Computed values

When the N_O defect in Ge2 N2 O1 [Cmc2_1, No. 36] is calculated with r²SCAN with HSE06 band edges, the (0/−1) thermodynamic transition level above the valence band edge is 2.17 eV and the (0/−1) thermodynamic transition level below the conduction band edge is 2.27 eV.
When glassy Si65H19N16 (density 2.004 g/cm³) is calculated with r²SCAN+rVV10 (remark: a learned potential made the glass), the optical relative permittivity ε_opt is 10.1 and the static dielectric constant ε_0 is 12.1.
When electrons in BaAl2Se4 [Cccm] is calculated with r²SCAN with spin–orbit coupling, the maximum power factor divided by relaxation time at 300 K with a Seebeck coefficient magnitude of at least 100 μV/K is 3.5 ×10¹⁰ W/(m K² s).
We ran hybrid DFT (HSE06) on the Ru_Hf defect in glassy La18.18Hf18.18O63.64 (mean value for the sites sampled) (remark: this method missed its lab check; a learned potential made the glass; often inside a band) and found that its vertical charge transition level above the VBM, charge +1 to +2 is -0.16 eV and its E_c − E_vert(+1→+2) is 5.52 eV.
When Mn2 Se3 [R-3m, No. 166] is calculated with r²SCAN+rVV10, the total magnetic moment per atom is 1.60 Bohr magnetons per atom.
We ran hybrid DFT (HSE06) on Pd3InSn2 [P6/mmm] (P6/mmm order with 60% unlike pairs) and found that its density of electronic states g(E) within roughly 0.4 eV on either side of the Fermi level is 0.234 states/eV per atom.
We ran SevenNet-0 (machine-learned potential) on Hf2CAs [P63/mmc] and found that its K_0 is 167 GPa.
When Al2 As1 P1 [Pmn2_1, No. 31] is calculated with vdW-DF-cx (remark: doubtful: it includes the strain energy of another functional's geometry), the ΔH_f is -0.54 eV per atom.
When B1 W2 [I4/mcm, No. 140] is calculated with DFT (r2SCAN), the total magnetic moment per atom is 0.00 Bohr magnetons per atom.
We ran DFT (r2SCAN) on Fe4 Mg1 W1 [F-43m, No. 216] and found that its DOS at the Fermi level (SOC included) is 0.51 per eV per atom and its cohesive energy including spin-orbit coupling is 4.42 eV per atom.
We ran DFT (r2SCAN) on cubic KCaF3 and found that its main component V_zz of the EFG tensor at K is 0.00 ×10²¹ V/m², its main component V_zz of the EFG tensor at Ca is 0.00 ×10²¹ V/m², its main component V_zz of the EFG tensor at F is -0.30 ×10²¹ V/m² and its η of the EFG at F is 0.00.
When Na2Li2IrO4 [C2/m] is calculated with DFT (r2SCAN), the mean Ir spin magnetic moment including the spin polarization it induces is 1 μB.